With r²SCAN, we obtain for orthorhombic Sc2HfFe (Cmcm) a magnetic moment per atom of 0.00 μB/atom.
With r²SCAN, we obtain for cubic Ce3Ni6Si2 (Im-3m) a Js of 0.21 T and a P(EF) of 91 %.
Calculations on rhombohedral NaMnBr3 (R-3) with r2SCAN+U+rVV10 yield an average electron effective mass of 6.90 m0.
Calculations on Mn2Ni2IrPtAl2 (P-4m2) with r2SCAN+SOC yield a magnetic anisotropy energy density of -0.43 MJ/m³, a MAE of -0.072 meV per magnetic atom and a spin contribution to the magnetization of 1.07 T.
With r2SCAN+rVV10, we obtain for tetragonal Tl2CuAuSe4 (I-4) a Tl 6s orbital occupancy per atom of 1.3, a mean energy of the filled thallium 6s states measured from the Fermi level of -6.75 eV, a Tl 6p orbital occupancy per atom of 1.4, a Cu 3d orbital occupancy per atom of 9.7, a mean energy of the filled copper 3d states measured from the Fermi level of -2.36 eV and an Au 5d orbital occupancy per atom of 9.7.
With HSE, we obtain for monoclinic Au2Am(SO4)4 (C2/m) a computed lowest direct bandgap of 1.98 eV.
With HSE, we obtain for Fr2BaNb2O7 (C2/m) a computed lowest direct bandgap of 3.99 eV, a computed band gap in the presence of spin-orbit coupling of 3.46 eV and a computed direct band gap with SOC of 3.90 eV.
With r²SCAN, we obtain for Al16SiSb15 (I-43m) a magnetic moment per atom of 0.00 μB/atom.
Calculations on IrNi2Si4 (R-3m) with GGA-PBEsol yield an atomic volume of 13.4 A^3/atom.
Calculations on tetragonal La2NiAgC (P4/mmm) with r²SCAN yield an average QTAIM atomic volume of La of 23.0 Å³, an average QTAIM atomic volume of Ni of 17.9 Å³, an average QTAIM atomic volume of Ag of 29.1 Å³ and an average QTAIM atomic volume of C of 13.9 Å³.
Calculations on tetragonal Sr5Au2Zn (I4/mcm) with r²SCAN yield a d ln μ/d ln V of the magnetic moment μ of -1.67 and a modulus of hydrostatic compression of 26.9 GPa.
Calculations on rhombohedral LuAl(BO3)2 (R-3) with HSE yield a formation enthalpy of -3.02 eV per atom.
With r2SCAN with HSE06 band edges, we obtain for crystalline Ta3MoN4 in contact with a-Al2O3, interfacial oxygen 4.5 nm⁻² (remark: a learned potential made the glass; doubtful) a hole injection barrier of 3.423 eV.
Calculations on monoclinic ordered Mg0.5Zn0.5S (Cm) with r²SCAN yield a bandgap pressure coefficient αP of 68.2 meV/GPa, a computed volume deformation potential of the band gap aV of -4.66 eV, a computed derivative of the smallest direct gap with respect to ln V of -4.66 eV and a modulus of hydrostatic compression of 68.3 GPa.
With r²SCAN, we obtain for the (101) facet of tetragonal LaMn4Al8 (I4/mmm) (Al-terminated, with Al and Mn2Al2 beneath) a work function φ of 4.40 eV.
With AM05, we obtain for hexagonal SrAg2Ga3 (P6/mmm) (remark: doubtful: it includes the strain energy of another functional's geometry) a formation enthalpy of -0.30 eV per atom.
Calculations on BaMg2Al2 (I4/mmm) with r²SCAN yield a L* value of 78, a CIELAB a* of 5, a b* (CIELAB color) of 4 and a C* value in CIELAB color space of 6.
With r²SCAN, we obtain for Y2Cu3Ga4Al (P-4m2) (remark: metallic, and in good metals electrons carry most of the heat) a B/G ratio of 1.91, a speed of longitudinal sound waves of 5.13 km s⁻¹, a transverse sound velocity of 2.85 km s⁻¹, a Debye-averaged speed of sound of 3.18 km s⁻¹, a characteristic Debye temperature Θ of 367 K and an amorphous limit of the lattice thermal conductivity of 0.91 W/(m·K).
With r2SCAN with HSE06 band edges, we obtain for interstitial H (H_i) in orthorhombic yttrium scandate (Ibca) (in the growth environment that most promotes this defect) a defect formation enthalpy with the Fermi energy at midgap of 0.61 eV.
Calculations on orthorhombic Y2B3C2 (Cmmm) with r²SCAN yield a highest phonon frequency ω_max of 1588 1/cm, a mean vibrational frequency of 480 1/cm, a Debye temp. (from avg. phonon frequency) of 921 K, a width of the widest forbidden frequency range between phonon bands of 298 1/cm, an E_ZPE of 89.2 meV per atom and an isochoric specific heat capacity (298 K) of 0.507 kJ/(kg K).
With r²SCAN, we obtain for Hf_Ni substitutional defect at the interface between NiSi(100) and Si(111) (1.3·10¹⁴ at./cm²) (remark: another sort of site lies lower; the contact is strongly strained; an idealized interface; this method failed its lab check) an energy difference ΔE (Si site in the bulk-like region of NiSi minus main interfacial site) of 0.64 eV.
With Boltzmann equation in r2SCAN, with Cd's mass set to 65.4, we obtain for tetragonal ordered Cd0.2Zn0.8Te (I-4) (temperature: 300, mass of: Cd, mass: 65.4) a share of κ_lat due to interband phonon tunnelling at room temperature (r2SCAN, Boltzmann equation, mass substitution on one element) of 1.12 %, a four-phonon scattering fraction for heat-carrying modes at room temperature from the Boltzmann transport equation with r2SCAN and an altered atomic mass for one element of 18.1 %, a phonon mean free path at 50% cumulative lattice thermal conductivity at room temperature (BTE, r2SCAN, one element's mass changed) of 337.7 nm, a lattice thermal conductivity along the a axis at room temperature from the Boltzmann transport equation in r2SCAN with the atomic mass of one element changed of 12.19 W/(m·K), a r2SCAN lattice thermal conductivity κ_lat in the b direction at room temperature from the Boltzmann transport equation with one element's mass altered of 12.19 W/(m·K) and a κL along c at room temperature (r2SCAN BTE, mass of one atomic species changed) of 11.62 W/(m·K).
With HSE, we obtain for cubic V6IrAu (Pm-3) a frequency of the lowest Γ-point optical mode (negative values denote imaginary frequencies) of 112.3 1/cm.
Calculations on TaMnRuSi (F-43m) with r²SCAN yield an interband contribution to ε2 at 0.5 eV of 0.02, an interband contribution to ε2 at 0.75 eV of 0.16, an interband contribution to ε2 at 1 eV of 0.47, an interband contribution to ε2 at 1.25 eV of 2.5, an interband contribution to ε2 at 1.5 eV of 7.6 and an interband contribution to ε2 at 2 eV of 17.
Calculations on an As-on-In substitution (As_In) in melt-quenched amorphous indium-gallium-zinc-oxygen (14.3 at.% In, 14.3 at.% Ga, 14.3 at.% Zn and 57.1 at.% O) (site average) with HSE (remark: this method failed its lab check; a learned potential made the glass) yield a Hubbard correlation energy U_eff of the center with charge +1 of -1.20 eV.
With r²SCAN, we obtain for tetragonal LaZnAl3 (I4mm) an average QTAIM atomic volume of La of 23.4 Å³, an average QTAIM atomic volume of Zn of 24.7 Å³ and an average QTAIM atomic volume of Al of 17.9 Å³.
Calculations on trigonal Ca2O(OH)2 (P-3m1) with r2SCAN+rVV10 yield an energy above the ground-state hull of 29 meV per atom, an atomization energy per atom of 4.90 eV per atom and a density of 2.64 g/cm^3.
With r2SCAN+rVV10 with HSE06 band edges, we obtain for a N-on-Se substitution (N_Se) in monoclinic AgGaTeSe (Cc) (in the growth environment that most promotes this defect) a defect formation energy of the 0 charge state for EF at the valence band edge of 2.91 eV and a defect formation energy of the -1 charge state for EF at the valence band edge of 2.94 eV.
With GGA-PBEsol, we obtain for hexagonal Fe2Co2PtNi (P6mm) (1/1 SL) an atomic volume of 11.6 A^3/atom.
Calculations on trigonal U2N2S (P-3m1) with GGA-PBEsol (remark: without LO-TO splitting) yield a highest phonon wavenumber at q = 0 (without LO–TO splitting) of 451 1/cm.
With r2SCAN+rVV10 shifted to the HSE06 gap, we obtain for hexagonal GdHAt2 (P63/mmc) a direct absorption onset at α = 1 μm⁻¹ of 3.50 eV, a computed onset energy in excess of the band gap Eg of 0.25 eV, a direct absorption onset at α = 10 μm⁻¹ of 3.90 eV, an α_direct at λ = 589 nm of 0.00 per μm and an ideal solar cell efficiency for a 0.5 μm thick absorber with direct absorption only of 1.2 %.
Calculations on rhombohedral In3BPSb3 (R3m) (using the In3BAsSb3 cell parameters) with PET-OMat-S (machine-learned potential) yield a frequency of the lowest Γ-point optical mode (negative values denote imaginary frequencies) of 24.09 1/cm.